C<sub>10</sub>H<sub>4</sub>ClMnO<sub>4</sub>S (P-1) by r2SCAN+rVV10 -> energy above hull 340 meV/atom, cohesive energy 5.38 eV/atom, density 1.92 g/cm³
V<sub>2</sub>MgO<sub>4</sub> (I4<sub>1</sub>/amd) by PBEsol+DMFT (remark: not the ground state) -> largest lasting moment of a d shell in the paramagnet 1.919 μB, largest instantaneous moment of a d shell 2.138 μB
C<sub>8</sub>H<sub>9</sub>N<sub>3</sub>S (P2<sub>1</sub>) by r2SCAN+rVV10 -> electrons per atom (filled shells, S 3p) 3.9, band centre from the valence band top (filled shells, S 3p) -3.73 eV
MoVO<sub>5</sub> (P4/n), 600 K by r2SCAN+U+rVV10 -> median speed (heat carriers along the best direction) 2.3 km/s, median lifetime (heat carriers along the best direction) 4.6 ps
IrHgBi<sub>2</sub>O<sub>8</sub> (Cmmm) by DFT-r2SCAN -> net magnetic moment 0.0 μB per atom
MoCoIr2 (Cmcm) by DFT-r2SCAN -> bulk modulus 303 GPa
ordered CaMg<sub>0.5</sub>Zn<sub>0.5</sub>AsCl (P3m1), light: 450, lifetime: 1, gap: HSE06, bands: semilocal by HSE06, with r2SCAN's spin-orbit correction -> theoretical band gap in the cell 2.11 eV
MgSiN<sub>2</sub> (I-42d), constrained to the CdSiN<sub>2</sub> lattice by DFT-PBEsol -> lowest optical phonon at the zone centre (negative if imaginary) 246.5 cm⁻¹, mean electronic relative permittivity 4.714, long-wavelength refractive index (mean over directions) 2.171, birefringence (extraordinary less ordinary index) 0.067
diamond-cubic Ge (Fd-3m), Fe on Ge's site by r2SCAN with HSE06 band edges (remark: further charges may be stable) -> transition level above valence band (0/-1) 0.23 eV, transition level below conduction band (0/-1) 0.53 eV, transition level above valence band (-1/-2) 0.67 eV, transition level below conduction band (-1/-2) 0.10 eV [experiment: Ge (Fd-3m): defect level above the valence band 0.45 eV (for Fe, acceptor), defect level below the conduction band 0.27 eV (for Fe, acceptor), defect level above the valence band 0.34 eV (for Fe, double acceptor, first ionization level), defect level below the conduction band 0.3 eV (for Fe, double acceptor, A2- state)]
SiBr<sub>4</sub> (I-42m), P = 4 GPa by r2SCAN+D3(BJ) -> lowest optical phonon at the zone centre (negative if imaginary) 76.04 cm⁻¹
Sr2MnPd3Ge4 (P-4m2) by DFT-r2SCAN -> states at the Fermi level 0.41 per eV per atom
PdRhNiHf (Pmmm) by DFT-r2SCAN -> colour CIELAB (L*) 80, colour CIELAB (a*) -2, colour CIELAB (b*) -4, colour CIELAB (C*) 5
InAu<sub>4</sub>Mg<sub>2</sub>Y (R-3m) by DFT-r2SCAN -> states at the Fermi level per eV per atom of its element (Y 4d) 0.90, states at the Fermi level per eV per atom of its element (Au 5d) 0.064, states at the Fermi level per eV per atom of its element (In 5s) 0.090, states at the Fermi level per eV per atom of its element (In 5p) 0.50
α-NbO<sub>2</sub> by DFT-r2SCAN -> compliances at 0 K (S11 + S12) 2.79 1/TPa, compliances at 0 K (S13) -1.24 1/TPa, compliances at 0 K (S33) 3.70 1/TPa
Fe<sub>3</sub>Nb (R-3m) by DFT-r2SCAN -> resistivity times mean free path along worst axis 22.9 ×10⁻¹⁶ Ω m², spin polarisation of current 10 %
NaKSi<sub>2</sub>O<sub>5</sub> (P2<sub>1</sub>/c) by DFT-r2SCAN -> hole mass (at 4° from the normal to the ab plane) 3.4 m_e, hole mass (along b) 14 m_e, hole mass (at 4° from a) 16 m_e
CaFe2O4-type Co<sub>2</sub>CaO<sub>4</sub>, C incorporated on the O sublattice, 4c site (0.3, 0.25, 0.85) by r2SCAN with HSE06 band edges (remark: further charges may be stable) -> unpaired electrons (charge 0) 0.00, unpaired electrons (charge -1) 1
Ga<sub>5</sub>AgSe<sub>4</sub>S<sub>4</sub> (P-42m), valence-band holes by HSE06 + spin-orbit coupling -> Seebeck coefficient at 300 K (doping 1e+18 per cm³) 619 μV/K, Seebeck coefficient at 300 K (doping 1e+19 per cm³) 421 μV/K, Seebeck coefficient at 300 K (doping 1e+20 per cm³) 223 μV/K, Seebeck coefficient at 300 K (doping 1e+21 per cm³) 51 μV/K
Tl2Ga2AlSb5 (R3m) by PET-OMAD-S (machine-learned potential) -> elastic constant C44 16.10 GPa, Poisson's ratio (Hill average) 0.310, longitudinal speed of sound in a polycrystal 3.317 km/s, transverse speed of sound in a polycrystal 1.740 km/s, elastic Debye temperature 183.0 K
Pnma LaLuO3(100) on monolayer WSe2 by r2SCAN+rVV10 (remark: an idealized interface; this method failed its lab check) -> inverse interface capacitance with frozen ions 6.9 m²/F, added equivalent oxide thickness with frozen ions 2.4 Å
TiGaInF<sub>6</sub> (C2) by r2SCAN+U+rVV10 (remark: has imaginary modes) -> most imaginary phonon frequency -37 cm-1, highest phonon frequency 682 cm-1, highest longitudinal phonon frequency at gamma 682 cm-1
Y<sub>6</sub>C<sub>2</sub>S (C2/m) by DFT-r2SCAN (remark: metallic, and in good metals electrons carry most of the heat) -> bulk over shear modulus 1.85, longitudinal sound speed 4.96 km/s, transverse sound speed 2.78 km/s, mean sound speed 3.09 km/s, Debye temperature 319 K, minimum lattice thermal conductivity 0.70 W/(m K)
RbIrAsO6 (P312) by OFR2 -> density of states within about 0.2 eV of the Fermi level 0.570 states/eV per atom, spin polarisation near the Fermi level 30.94 %, largest spin moment on one atom 0.842 μB
Ir<sub>2</sub>Si (Fm-3m) by DFT-r2SCAN -> formation energy -0.5 eV per atom
ordered Na<sub>1.5</sub>Li<sub>0.5</sub>MoO<sub>3</sub> (P-1) by r2SCAN+U -> electron density of states mass 4.1 m_e, effective density of conduction states at 300 K 2.1e+20 per cm³, distance to the next conduction band of its spin 1.14 eV, hole mass 5.0 m_e, hole density of states mass 5.7 m_e, effective density of valence states at 300 K 3.4e+20 per cm³
PdCo<sub>3</sub>Fe<sub>4</sub>(100) surface (I4/mmm), d<sub>slab</sub> = 3.8 Å by DFT-PBEsol -> net magnetic moment 2.2 μB per atom
TiBi<sub>2</sub>SrO<sub>6</sub> (R3) by DFT-r2SCAN -> volume 15 Å³ per atom
SnTe<sub>1−x</sub>Sb<sub>x</sub> (x = 0.5) (Fm-3m), disordered solid solution by r2SCAN+rVV10 -> formation energy -0.1 eV per atom
ZrGeO4 (I41/a), O vacancy by r2SCAN with HSE06 band edges (remark: further charges may be stable) -> zero phonon line (hole capture at charge +1) 3.28 eV, relaxation energy (hole capture at charge +1) 2.32 eV, mean phonon energy (hole capture at charge +1) 34 meV, lower bound on the Huang Rhys factor (hole capture at charge +1) 68.7, classical barrier to nonradiative capture (hole capture at charge +1) 0.10 eV, emission peak if radiative (hole capture at charge +1) 0.96 eV
ScPoBr (Pmmn) by r2SCAN+rVV10 -> vibrational free energy (50 K) 21 meV/atom, vibrational free energy (100 K) 14 meV/atom, vibrational free energy (200 K) -15 meV/atom, vibrational free energy (298 K) -54 meV/atom, vibrational free energy (600 K) -220 meV/atom, vibrational free energy (1000 K) -499 meV/atom
BiY<sub>6</sub>Sb<sub>5</sub> (C2/m) by r2SCAN+rVV10 -> resistivity times mean free path along worst axis 74.1 ×10⁻¹⁶ Ω m²
BiSb2Te4 (R-3m) by r2SCAN+rVV10 -> electrons per atom (filled shells, Bi 6s) 2.0, band centre from the Fermi level (filled shells, Bi 6s) -11.50 eV, electrons per atom (filled shells, Bi 6p) 2.8, band centre from the Fermi level (filled shells, Bi 6p) -3.97 eV, electrons per atom (filled shells, Sb 5s) 1.9, band centre from the Fermi level (filled shells, Sb 5s) -9.50 eV